## Tl3SbSe3 (space group #198)
HSE06 results
K_HSE06: 14 GPa
HSE06 shear modulus G: 7 GPa
HSE06 Young's modulus: 17 GPa

## BaAg2S2 (space group #164)
HSE06 results
K_HSE06: 52 GPa
HSE06 shear modulus G: 23 GPa
HSE06 Young's modulus: 61 GPa

## nitratine (sodium nitrate) (space group #167)
HSE06 results
K_HSE06: 28 GPa
HSE06 shear modulus G: 14 GPa
HSE06 Young's modulus: 36 GPa
measured: bulk modulus 25.8 GPa (nitratine, single crystal, diamond-anvil single-crystal XRD), shear modulus 12 GPa (nitratine, single crystal, 298 K, isotropic average)

## LiBeN (space group #160)
HSE06 results
K_HSE06: 119 GPa
HSE06 shear modulus G: 100 GPa
HSE06 Young's modulus: 235 GPa

## lithium carbodiimide (space group #43)
HSE06 results
K_HSE06: 47 GPa
HSE06 shear modulus G: 17 GPa
HSE06 Young's modulus: 46 GPa